compound & functional & remark & result \\
\hline
orthorhombic ScSi(010)/tetragonal BaTiO$_3$(110) interface & r2SCAN+rVV10 & this method failed a lab check: work of separation & interfacial work of separation 1.57 J m⁻² \\
cubic MgSe$_2$(110)/monoclinic Cu$_2$SiS$_3$(010) interface & r2SCAN+rVV10 & - & interfacial work of separation 0.620 J m⁻²; shortest film–substrate distance 2.33 Å; interfacial dipole shift -0.419 eV \\
tetragonal Sn(110)/monoclinic B$_4$C(010) interface & r2SCAN+rVV10 & this method failed a lab check: work of separation & interfacial work of separation 3.00 J m⁻² \\
cubic CdS(110)/cubic CdSe(110) interface, coincidence cell 2 & r2SCAN+rVV10 & - & interfacial work of separation 0.40 J m⁻²; shortest cross-interface distance d$_{min}$ 2.56 Å; potential step due to the interface dipole -0.05 eV \\
hexagonal WN(0001)/fcc Cu(111) interface, coincidence cell 2 & r2SCAN+rVV10 & - & interfacial work of separation 4.71 J m⁻²; shortest film–substrate distance 2.46 Å; Φ(film) − Φ(substrate) 0.348 eV \\
hexagonal MoS$_2$(0001)/2H delafossite AgAlO$_2$(10$\bar{1}$0) interface & r2SCAN+rVV10 & - & interfacial work of separation 0.422 J m⁻²; shortest film–substrate distance 2.99 Å; interfacial dipole shift 0.0501 eV \\
MAX-phase Zr$_2$InN(0001)/trigonal Te(10$\bar{1}$0) interface & r2SCAN+rVV10 & this method failed a lab check: work of separation & interfacial work of separation 3.44 J m⁻² \\
rhombohedral PdCoO$_2$(01$\bar{1}$2)/rhombohedral Ga$_7$Te$_{10}$(01$\bar{1}$2) interface & r2SCAN+rVV10 & this method failed a lab check: work of separation & interfacial work of separation 0.864 J m⁻² \\
CoAl(110) deposited on rock salt-structured KCl(110) & r2SCAN+rVV10 & this method failed a lab check: a work of adhesion's change between two substrates & interfacial work of separation 0.38 J m⁻²; adhesion energy W$_{ad}$ (capped at twice the metal's surface energy) 0.38 J m⁻²; wetting angle 149 ° \\
hexagonal ZrB$_2$(0001)/o-Zr$_3$N$_4$(100) interface & r2SCAN+rVV10 & this method failed a lab check: work of separation & interfacial work of separation 3.99 J m⁻² \\
body-centered cubic Nb(100)/cubic GeTe(100) interface & r2SCAN+rVV10 & this method failed a lab check: work of separation & interfacial work of separation 3.44 J m⁻² \\
hexagonal ZnO(10$\bar{1}$0)/4H SiC(11$\bar{2}$0) interface & r2SCAN+rVV10 & - & interfacial work of separation 2.80 J m⁻²; shortest film–substrate distance 1.70 Å; interfacial dipole shift -1.37 eV \\
cubic TiW(100) [bcc (100)]/tetragonal HgCdTe$_2$(001) [zincblende (100)] interface & r2SCAN+rVV10 & this method failed a lab check: work of separation & interfacial work of separation 2.44 J m⁻² \\
trigonal Te(10$\bar{1}$0)/tetragonal PbTiO$_3$(210) interface & r2SCAN+rVV10 & - & interfacial work of separation 0.49 J m⁻²; shortest film–substrate distance 2.18 Å; interfacial dipole shift -0.27 eV \\
Cu(111) deposited on α-MoB-structured MoB(112) & r2SCAN+rVV10 & - & interfacial work of separation 3.46 J m⁻²; adhesion energy W$_{ad}$ (capped at twice the metal's surface energy) 3.46 J m⁻²; wetting angle 30 °; interface spacing 1.69 Å \\
monoclinic Pd$_7$Se$_2$(001)/cubic LaSe(100) interface & r2SCAN+rVV10 & - & interfacial work of separation 2.27 J m⁻²; shortest film–substrate distance 2.43 Å; Φ(film) − Φ(substrate) 2.71 eV \\
Cmcm CrB(021) on P63/mmc BaNiO3(10-10) & r2SCAN+rVV10 & this method failed a lab check: work of separation & interfacial work of separation 2.81 J m⁻² \\
Sr(111) deposited on C(110) (diamond type) & r2SCAN+rVV10 & this method failed its lab check & interfacial work of separation 2.85 J m⁻²; adhesion energy W$_{ad}$ (capped at twice the metal's surface energy) 0.86 J m⁻²; wetting angle 0 ° \\
Pb(001) on NaTaO3(001) (orthorhombic perovskite structure) & r2SCAN+rVV10 & this method failed a lab check: a work of adhesion's change between two substrates & interfacial work of separation 0.370 J m⁻²; adhesion energy W$_{ad}$ (capped at twice the metal's surface energy) 0.374 J m⁻²; wetting angle 101 ° \\
CuZn(110) deposited on scheelite-structured PbWO$_4$(001) & r2SCAN+rVV10 & this method failed a lab check: a work of adhesion's change between two substrates & interfacial work of separation 0.480 J m⁻²; adhesion energy W$_{ad}$ (capped at twice the metal's surface energy) 0.475 J m⁻²; wetting angle 135 ° \\
trigonal Sb$_2$Te(0001)/rhombohedral Bi$_2$Te$_2$Se(0001) interface & r2SCAN+rVV10 & this method failed a lab check: work of separation & interfacial work of separation 0.374 J m⁻² \\
monoclinic Nb$_2$Se(001)/cubic YB$_6$(110) interface & r2SCAN+rVV10 & - & interfacial work of separation 1.56 J m⁻²; shortest film–substrate distance 2.10 Å; Φ(film) − Φ(substrate) -1.89 eV \\
Pa-3 PdAs2(110) on R-3m RbLuO2(0001) & r2SCAN+rVV10 & this method failed a lab check: work of separation & interfacial work of separation 0.519 J m⁻² \\
P63/m Nb3Te4(10-10) on Fm-3m NdN(100) & r2SCAN+rVV10 & this method failed a lab check: work of separation & interfacial work of separation 1.63 J m⁻² \\